{"compound": "Sr6Zn2N", "space_group": "P2_1/c, No. 14", "system": "(010) facet, Sr-terminated, with Sr beneath", "method": "DFT (r2SCAN)", "WF [eV]": 2.8}
{"compound": "HfRh5Zn2", "space_group": "I4/mmm, No. 139", "method": "DFT (r2SCAN)", "formation energy from the elements [eV atom⁻¹]": -0.6}
{"compound": "C6H6N6S", "space_group": "P2_1/c, No. 14", "method": "r²SCAN+rVV10", "electron m* (∥ b) [m₀]": 4.0, "electron mass 2° off the a-axis [m₀]": 4.5, "electron effective mass at 2° from the normal to the ab plane [m₀]": 6.3}
{"compound": "MgSb2Se4", "space_group": "Cmc21", "method": "r²SCAN+rVV10", "crystallographic density Dx [g cm⁻³]": 5.14, "decomposition energy (negative if stable) [meV atom⁻¹]": -2, "cohesive energy of the solid [eV atom⁻¹]": 3.23}